Formula; Symmetry; Functional; θ_D from the mean sound velocity [K]
Al2 In1 N4 Y1; C2/m; GGA-PBEsol; 671.9